{"compound": "CuGaAl2O5", "space_group": "P21/m", "method": "PET-MAD, harmonic, on a structure that the potential relaxed and DFT didn't", "first phononic band gap edge ratio from a machine-learned interatomic potential (upper/lower, 1 when there is no gap)": 1, "zero-point energy from a machine-learned potential [meV/atom]": 79.6, "vibrational entropy at 298 K from a machine-learning potential [J/(mol K)]": 136.8}
{"compound": "palladium gallium germanide (Pd6GaGe)", "space_group": "P4/mmm, #123", "method": "r2SCAN", "energy above the convex hull [meV/atom]": 75, "cohesive energy (E_coh) [eV per atom]": 4.31, "density of states at the Fermi energy [per eV per atom]": 0.72, "bare Sommerfeld coefficient [mJ/(mol K²)]": 13.52, "ρ [g/cc]": 11.01}
{"compound": "GdPdSn2 intermetallic", "space_group": "P4/nmm, #129", "method": "PBEsol+DMFT", "linear specific heat coefficient γ [mJ/(mol K²)]": 4.620}
{"compound": "platinum nickel germanide (Pt2Ni9Ge)", "space_group": "I4/mmm, #139", "system": "I4/mmm order with 56% unlike pairs", "method": "PBEsol+DMFT", "linear specific heat coefficient γ [mJ/(mol K²)]": 101.82}
{"compound": "barium nickel neptunium oxide (BaNiNpO6)", "space_group": "C2, #5", "method": "r2SCAN+U", "isochoric molar heat capacity at 50 K [J/(mol K)]": 40.5, "isochoric molar heat capacity at 100 K [J/(mol K)]": 86.4, "isochoric molar heat capacity at 200 K [J/(mol K)]": 147.6, "isochoric molar heat capacity at 298 K [J/(mol K)]": 180.0, "isochoric molar heat capacity at 600 K [J/(mol K)]": 210.6, "isochoric molar heat capacity at 1000 K [J/(mol K)]": 219.6}
{"compound": "LaZrAl4", "space_group": "F-43m", "method": "r2SCAN", "energy above the convex hull [meV/atom]": 119, "cohesive energy (E_coh) [eV per atom]": 4.45, "density of states at the Fermi energy [per eV per atom]": 0.32, "bare Sommerfeld coefficient [mJ/(mol K²)]": 4.50, "ρ [g/cc]": 4.66}
{"compound": "TiNbAu intermetallic", "space_group": "P4/nmm, #129", "method": "PBEsol+DMFT", "linear specific heat coefficient γ [mJ/(mol K²)]": 7.527}
{"compound": "Tb2AuAl6Si4", "space_group": "R-3m", "method": "r2SCAN", "remark": "4f levels left out", "energy above the convex hull [meV/atom]": 0.0, "density of states at the Fermi energy [per eV per atom]": 0.22, "bare Sommerfeld coefficient [mJ/(mol K²)]": 6.8, "ρ [g/cc]": 5.13, "formation enthalpy with spin-orbit coupling [eV per atom]": -0.447}